Calculated properties

compound & space group & system & functional & remark & result \\
\hline
Fe2RhPd3 & Cmmm & - & DFT-r2SCAN & - & 3d-projected electron count per Fe site in the occupied bands 6.4; mean energy of the filled iron 3d states measured from the Fermi level -3.89 eV; 4d-projected electron count per Rh site in the occupied bands 8.4; mean energy of the filled rhodium 4d states measured from the Fermi level -2.55 eV; 4d-projected electron count per Pd site in the occupied bands 9.3; mean energy of the filled palladium 4d states measured from the Fermi level -3.35 eV \\
Sc6TeO12 & R-3 & at 300 K & DFT-r2SCAN & - & cubic-to-harmonic force ratio in percent at classical thermal displacements 13; four-phonon percentage of the total scattering rate of heat-carrying phonons 14; wave-like tunneling share of κ$_{L}$ in percent 10 \\
intermetallic Zr$_{6}$NiBi$_{2}$ & #189 & - & DFT-r2SCAN & - & optical absorption per unit volume of a small spherical particle in water between 400 and 700 nm 14 μm²/μm³; optical absorption per unit volume of a small spherical particle in water between 700 and 1350 nm 4.7 μm²/μm³ \\
Sc$_{2}$MgN (scandium magnesium nitride) & #194 & - & DFT-r2SCAN & - & total magnetic moment per atom 0.00 Bohr magnetons per atom \\
RaPo & #225 & temperature: 300 & DFT-r2SCAN & - & phonon thermal conductivity κ$_{ph}$ in the direction where it is highest, from the Boltzmann equation with r2SCAN at 300 K 5.04 W/m·K; lattice contribution to the thermal conductivity at 300 K (directional average, single isotope per element, r2SCAN + BTE) 5.04 W/m·K; 4ph scattering rate Γ$_{4ph}$ normalised by the total rate for heat-carrying modes at 300 K (BTE with r2SCAN force constants) 24.0 %; Λ$_{50}$ at 300 K (phonon BTE, r2SCAN) 33.5 nm; BTE-calculated LTC along the a axis at 300 K using r2SCAN 5.04 W/m·K; κ$_{L}$ along b at 300 K (r2SCAN, phonon BTE) 5.04 W/m·K \\
intermetallic Ba$_{2}$PdBi$_{6}$ & #164 & - & r2SCAN+rVV10 & - & shear modulus 8.3 GPa; elastic modulus (E) 23.5 GPa; Poisson ratio (ν) 0.42; density 9.48 g cm⁻³; bulk modulus of elasticity 47.9 GPa; universal elastic anisotropy index 2.3 \\
MgSc$_{8}$(SH)$_{6}$Se$_{2}$S$_{8}$ & #5 & - & DFT-HSE06 & - & theoretical smallest direct band-gap energy E$_{g}$,dir 2.61 eV; theoretical E$_{g}$ (with SOC) 2.58 eV \\
NH6AsO4 & I-42d & electrons & HSE06+SOC & - & thermoelectric power (TEP) at 300 K with doping of 1e+18 per cubic centimetre -409 uV/K; thermoelectric power (TEP) at 300 K with doping of 1e+19 per cubic centimetre -218 uV/K; thermoelectric power (TEP) at 300 K with doping of 1e+20 per cubic centimetre -72 uV/K \\
KNaBeI$_{4}$ (potassium sodium beryllium iodide) & #11 & - & r2SCAN+rVV10 & - & closest Be–I contact distance 2.40 Å; closest Na–I contact distance 3.15 Å; closest K–I contact distance 3.45 Å \\
C$_{13}$H$_{11}$CdCl$_{2}$NO$_{5}$ (001) surface & #4 & top layer H, then H and CN, from the bulk band edges & r2SCAN+rVV10 & - & conduction band minimum below the vacuum level 3.28 eV \\
europium hydride chloride & #129 & - & r2SCAN shifted to the HSE06 gap & - & theoretical energy difference ΔE (absorption onset minus band gap) 0.07 eV; threshold energy for direct absorption of 10 per micrometer 3.28 eV; α at 589 nm (direct transitions only) 0.00 per μm; ideal solar cell efficiency η (thickness L = 0.5 μm, direct absorption) 14.6 % \\
intermetallic CaNi$_{12}$ & #139 & - & DFT-r2SCAN & - & logarithmic volume derivative of the magnetic moment 0.81; bulk modulus of elasticity 164 GPa \\
KCu$_{2}$H$_{3}$S$_{2}$O$_{10}$ & #12 & - & DFT-r2SCAN & has imaginary modes & maximum imaginary frequency in the phonon spectrum (given as negative) -616 cm^-1; maximum phonon frequency 3565 cm^-1; maximum longitudinal phonon frequency at the Gamma point 3565 cm^-1 \\
Sr$_{6}$Se$_{3}$TeS$_{2}$ & #12 & keeping the Ba$_{6}$Se$_{3}$TeS$_{2}$ lattice & DFT-PBEsol & - & minimum optical phonon frequency ω$_{min}$ at the Γ point (imaginary modes negative) 26.90 cm^-1 \\
BaSr$_{2}$OsO$_{6}$(O$_{2}$) & #10 & - & DFT-r2SCAN & - & energy offset between the first and second valence bands 0.13 eV \\
rubidium hexafluoronickelate(IV) & #225 & - & r2SCAN+U shifted to the HSE06 gap & - & threshold energy for direct absorption of 10 per micrometer 5.24 eV; α at 589 nm (direct transitions only) 0.00 per μm; ideal solar cell efficiency η (thickness L = 0.5 μm, direct absorption) 0.0 % \\
ScRhO$_{3}$ (scandium rhodium oxide) & #73 & - & DFT-r2SCAN & - & shear modulus 66 GPa; elastic modulus (E) 179 GPa \\
Rb$_{2}$MoBr$_{6}$ (rubidium molybdenum bromide) & #225 & - & r2SCAN+U+rVV10 & - & E$_{VBM}$ − E$_{VBM}$(opposite spin) 0.10 eV; opposite-spin conduction band edge above the CBM 1.40 eV \\
intermetallic PtAu$_{3}$In$_{2}$ & #12 & neutral Au-site vacancy ($\mathrm{V_{Au}}$) (12-fold site), 36-atom supercell, elemental reference states & PET-MAD-S 1.6 (machine-learned potential) & doubtful & E$_{f}$ 0.32 eV \\
KH$_{7}$C$_{3}$O$_{3}$ & #12 & - & DFT-HSE06 & - & theoretical smallest direct band-gap energy E$_{g}$,dir 6.06 eV; theoretical E$_{g}$ (with SOC) 5.52 eV \\
Ta2CoSi2 & C2/m & - & DFT-r2SCAN & metallic, and in good metals electrons carry most of the heat & K/μ 1.79; longitudinal sound velocity 5.94 km/s; shear-wave speed c$_{s}$ 3.36 km/s; average speed of sound 3.74 km/s; Debye temperature (Θ$_{D}$) 462 K; minimal lattice thermal conductivity (k$_{min}$) 1.2 W/m·K \\
Ba$_{4}$PtF (barium platinum fluoride) & #63 & - & DFT-r2SCAN & - & fluorine electric field gradient (V$_{zz}$) -0.42 ×10²¹ V/m²; electric field gradient asymmetry η at the fluorine nucleus 0.72 \\
MgSnN2 & Pna21 & Co on Sn's site & r2SCAN with HSE06 band edges & - & unpaired electron count at charge +2 1; unpaired electron count at charge +1 0.00; unpaired electron count at charge 0 5; unpaired electron count at charge -1 4 \\
Rb$_{2}$CaH$_{2}$Cl$_{2}$ & #139 & - & r2SCAN+rVV10 & - & density-of-states mass of conduction electrons 2.1 m₀; effective density of states for electrons at T = 300 K 7.7e+19 per cm³; energy offset of the second conduction band from the first 0.70 eV; hole mass 7.4 m₀; density of states effective mass of holes 8.7 m₀; 300 K effective density of valence-band states N$_{V}$ 6.5e+20 per cm³ \\